Crystal, Space group, Method, Result
Ba3BiAs4, Immm, rVV10, cell volume V (16 atoms) 551.7 Å³
Ca2Pt9B6, P6/mmm, r2SCAN meta-GGA, cell volume V 255.2 Å³; number of atoms in the cell 17
Ge3Si3N8, Pm, PBEsol+D3, cell volume V 160.5 Å³; number of atoms in the cell 14
NbIr, Pmma, rVV10, cell volume V 200.2 Å³; number of formula units Z 6
LiRhS2, P-3m1, SOGGA, cell volume V 60.29 Å³; number of atoms in the cell 4; volume per atom 15.07 Å³
CsLuS2, R-3m, PET-OMAD-S (machine-learned potential), "cell volume V (hexagonal axes, Z = 3) 322.5 Å³; volume per atom 26.87 Å³"
Co2SbAsS2, P2_1, r2SCAN meta-GGA, cell volume V (Z = 2) 185.8 Å³
Ti(SeO3)2, P-3, r2SCAN meta-GGA, cell volume V 133.0 Å³; number of atoms in the cell 9
Ti4CSb2, I4/mmm, PET-OMAD-S (machine-learned potential), cell volume V (14 atoms) 236.0 Å³; volume per atom 16.86 Å³
ordered In0.375Ga0.125Al0.5Sb, Pm, MACE-MPA-0 (machine-learned potential), cell volume V 513.6 Å³; number of atoms in the cell 16
ordered MoS1.5Te0.25Se0.25, P1, rev-vdW-DF2, cell volume V (12 atoms) 229.9 Å³
ordered PbZr0.5Ti0.5O3, Pmm2, DFT (PBE), cell volume V (10 atoms) 143.4 Å³
La3In2, I4/mmm, DFT (PBEsol), cell volume V (Z = 2) 300.7 Å³; volume per atom 30.07 Å³
LuY2O4Cl, P4/mmm, SevenNet-0 (machine-learned potential), cell volume V 133.5 Å³; number of formula units Z 1
HfCoZn, Cmcm, DFT (PBEsol), cell volume V (12 atoms) 174.9 Å³
alpha-ferric oxide, R-3c, revPBE, "cell volume V (hexagonal axes, Z = 6) 309.3 Å³"
Tl5InTe3, P31m, r2SCAN+rVV10, cell volume V (9 atoms) 306.0 Å³; volume per atom 34.00 Å³
RhAsI, P3m1, PBE+D3(BJ), cell volume V 65.77 Å³; number of formula units Z 1
KNa2Au3P2, R-3m, vdW-DF-cx, "cell volume V (hexagonal axes, Z = 3) 556.2 Å³; volume per atom 23.17 Å³"
Ga5In3N8, P3m1, r2SCAN meta-GGA, cell volume V 206.6 Å³; number of formula units Z 1
MgNi3S4, P-43m, HSE06 hybrid DFT, cell volume V 134.9 Å³; number of formula units Z 1
silver arsenide, Pm-3m, r2SCAN+SOC, cell volume V 121.2 Å³; number of formula units Z 1
LaCu2P2, P4/nmm, r2SCAN meta-GGA, cell volume V 167.6 Å³; number of formula units Z 2
Ga2AlAs2Sb, Imm2, DFT (PBEsol), cell volume V (Z = 2) 298.5 Å³; volume per atom 24.88 Å³